{"formula": "Ni2HfCaSb2", "sg": "No. 122", "case": "temperature: 300", "xc": "Boltzmann equation in r2SCAN", "r²SCAN-calculated mean κ_ph at 300 K [W/m·K]": 4.5, "κ_lat along the lowest-conductivity axis (T = 300 K, BTE, r²SCAN) [W/m·K]": 4.36, "κ_ph anisotropy ratio (max/min, 300 K, r2SCAN-BTE)": 1.04, "average phonon linewidth-to-frequency ratio at 300 K from the Boltzmann transport equation with r2SCAN [%]": 0.84, "off-diagonal share of the lattice thermal conductivity at 300 K from r2SCAN Boltzmann transport [%]": 3.89}
{"formula": "tetragonal LiBO2", "case": "temperature: 300", "xc": "Boltzmann equation in r2SCAN", "r²SCAN-calculated mean κ_ph at 300 K [W/m·K]": 35.3, "κ_lat along the lowest-conductivity axis (T = 300 K, BTE, r²SCAN) [W/m·K]": 33.99, "average phonon linewidth-to-frequency ratio at 300 K from the Boltzmann transport equation with r2SCAN [%]": 0.79, "off-diagonal share of the lattice thermal conductivity at 300 K from r2SCAN Boltzmann transport [%]": 1.34}